First-principles data

LDA run on ZrMoN2 (P-6m2) finished: unit cell volume = 42.13 Å³, number of formula units Z = 1
r2SCAN run on Ag3Bi4S8 (C2/m) finished: unit cell volume = 699.6 Å³, number of atoms in the cell = 30
r2SCAN run on LaLuCO (R3m, rhombohedral) finished: unit cell volume (hexagonal axes, Z = 3) = 198.4 Å³
r2SCAN run on RbNbB₂O₆ (Pmn2₁, orthorhombic) finished: unit cell volume = 281.4 Å³, number of atoms in the cell = 20
PBEsol run on Co4NiSn10 (I4/mmm) finished: unit cell volume (30 atoms) = 575.1 Å³
PET-OMat-S (machine-learned potential) run on RuAl₃ (P4₂/mnm, tetragonal) finished: unit cell volume = 281.2 Å³, number of atoms in the cell = 16
HISS run on Pd₅In (P6̄2m, hexagonal) finished: unit cell volume = 93.65 Å³, number of atoms in the cell = 6
r2SCAN+rVV10 run on Mg₄MnSe₅ (Cm, monoclinic) finished: unit cell volume = 515.8 Å³, number of formula units Z = 2, volume per atom = 25.79 Å³
LDA run on CaAl₂Se₄ (I422, tetragonal) finished: unit cell volume (14 atoms) = 328.8 Å³
r2SCAN run on K₂MgPd₂ (P4/nmm, tetragonal) finished: unit cell volume (Z = 6) = 1095 Å³
WC run on LiIrSe₂ (R3̄m, rhombohedral) finished: unit cell volume (hexagonal axes) = 219.8 Å³, number of formula units Z = 3
r2SCAN run on Co5Si (Pmmn) finished: unit cell volume = 130.0 Å³, number of formula units Z = 2
r2SCAN run on Be₂AlCN (P3m1, trigonal) finished: unit cell volume (Z = 1) = 37.35 Å³
r2SCAN run on Zr₄NiAg (P4/mcc, tetragonal) finished: unit cell volume (Z = 2) = 238.4 Å³
r2SCAN run on CsGeS₃ (P1̄, triclinic) finished: unit cell volume (10 atoms) = 296.9 Å³
r2SCAN+rVV10 run on CsGaSb₄ (Pnma, orthorhombic) finished: unit cell volume (24 atoms) = 846.5 Å³
HSE06 run on NaI2O4F3 (C2/m) finished: unit cell volume = 328.8 Å³, number of formula units Z = 2
PET-MAD-S 1.6 (machine-learned potential) run on TiNbAl₄ (Amm2, orthorhombic) finished: unit cell volume (Z = 2) = 189.5 Å³
r2SCAN run on V₉Mo₂ (C2/m, monoclinic) finished: unit cell volume = 300.3 Å³, number of atoms in the cell = 22
HSE06 run on Ca₂GeS₄ (Fddd, orthorhombic) finished: unit cell volume = 1404 Å³, number of formula units Z = 8, volume per atom = 25.08 Å³
PBEsol run on V₃Co₂Ir (C2/m, monoclinic) finished: unit cell volume = 144.5 Å³, number of formula units Z = 2
HSE06 run on MoGeAs (C2/m, monoclinic) finished: unit cell volume = 397.7 Å³, number of atoms in the cell = 24
PBEsol run on HfNbSi₂ (R3̄m, rhombohedral) finished: unit cell volume (hexagonal axes, 12 atoms) = 210.0 Å³, volume per atom = 17.50 Å³
r2SCAN+SOC run on vacancy-ordered double perovskite cesium hexabromostannate(IV) (Fm3̄m, cubic) finished: unit cell volume = 1325 Å³, number of formula units Z = 4
r2SCAN run on Sr₈Y₃Cu₈InNb₄O₃₂ (P1, triclinic) finished: unit cell volume = 690.5 Å³, number of atoms in the cell = 56
N12 run on Ni₂PdGe (P4/mmm, tetragonal) finished: unit cell volume = 48.88 Å³, number of atoms in the cell = 4, volume per atom = 12.22 Å³
r2SCAN run on MgCdSe₂ (Pna2₁, orthorhombic) finished: unit cell volume (16 atoms) = 440.5 Å³
SevenNet-0 (machine-learned potential) run on MnIr₇ (Fm3̄m, cubic) (remark: not the ground state) finished: unit cell volume = 457.2 Å³, number of atoms in the cell = 32
GFN1-xTB (tight binding) run on AlB₅P₆ (Amm2, orthorhombic) finished: unit cell volume (Z = 2) = 422.7 Å³
LDA run on SnSiGe₂ (P4̄m2, tetragonal) finished: unit cell volume = 96.24 Å³, number of formula units Z = 1
MACE-MPA-0 (machine-learned potential) run on Hf₄Sn₂SiGeO₁₆ (P4̄m2, tetragonal) finished: unit cell volume = 299.5 Å³, number of formula units Z = 1
r2SCAN run on SrNi₃O₆ (C2/m, monoclinic) finished: unit cell volume = 240.6 Å³, number of atoms in the cell = 20, volume per atom = 12.03 Å³